Simulation summary

## KCa4(BO3)3 in Ama2, no. 40
r2SCAN results
Fröhlich polaron constant α of conduction electrons: 3.40
polaronic binding energy of a conduction electron: 182 meV
electron polaron effective mass: 1.2 m₀
average energy of the polar longitudinal-optic modes: 51 meV

## SrV3In5 in P-1, no. 2
r2SCAN results
formation energy: -0.17 eV atom⁻¹